Computed values

Calculations on Nb on Sc's site in amorphous Sc2O3 (mean over sites, Fermi level at the valence band's top, against bcc Nb and hcp Sc) with DFT (r2SCAN) (remark: the same calculation in HSE06 failed its lab check; a learned potential made the glass) yield a defect formation energy (q = +2) of -2.27 eV, a defect formation energy (q = +1) of 0.64 eV, a defect formation energy (q = 0) of 4.06 eV and a defect formation energy (q = -1) of 7.88 eV.

With CCSD(T) embedded in RPA+, we obtain for the neutral O vacancy in rock salt strontia (neutral) (remark: this method missed its lab check) a formation energy referenced to half an isolated O2 molecule of 7.00 eV.

Calculations on the Cu interstitial in amorphous La0.2Al0.2O0.6 (averaged over sites, Fermi level at the valence band maximum, referenced to fcc Cu) with DFT (r2SCAN) (remark: the same calculation in HSE06 failed its lab check; a learned potential made the glass) yield a defect formation energy (q = +3) of -1.65 eV, a defect formation energy (q = +2) of -1.71 eV, a defect formation energy (q = +1) of -0.82 eV, a defect formation energy (q = 0) of 2.66 eV and a defect formation energy (q = -1) of 5.59 eV.

Calculations on a substitutional Y impurity at the Si site in amorphous Si0.3636N0.1818O0.4545 (average over sites, Fermi level at the valence band maximum, relative to hcp Y and Si) with DFT (r2SCAN) (remark: the same calculation in HSE06 failed its lab check in oxides; a learned potential made the glass) yield a defect formation energy (q = 0) of 1.31 eV and a defect formation energy (q = -1) of 2.20 eV.

Calculations on a substitutional Nb impurity at the Zn site in amorphous In0.1429Ga0.1429Zn0.1429O0.5714 (site average, Fermi energy at the valence-band edge, relative to body-centred cubic niobium and hexagonal close-packed zinc) with DFT (r2SCAN) (remark: the same calculation in HSE06 failed its lab check; a learned potential made the glass) yield a defect formation energy (q = +3) of -7.16 eV.

With hybrid DFT (HSE06), we obtain for the neutral O vacancy (on the site with bonds of La 2.37, La 2.37, La 2.37, La 2.45 Å) in hexagonal lanthanum(III) oxide (neutral) (remark: this method missed its lab check) a formation energy referenced to half an isolated O2 molecule of 6.66 eV.

With hybrid DFT (HSE06), we obtain for the O vacancy in amorphous Zr0.3333O0.6667 (arithmetic mean over sites, Fermi level at EV, with respect to molecular O2) (remark: this method failed its lab check; a learned potential made the glass; the carrier often lies away from the defect) a defect formation energy (q = -2) of 15.15 eV.

With DFT (r2SCAN), we obtain for Au on Si's site in amorphous Si3N4 (mean over sites, Fermi level at the valence band's top, against fcc Au and Si) (remark: the same calculation in HSE06 failed its lab check in oxides; a learned potential made the glass) a defect formation energy (q = 0) of 7.95 eV, a defect formation energy (q = -1) of 8.42 eV, a defect formation energy (q = -2) of 10.06 eV and a defect formation energy (q = -3) of 12.04 eV.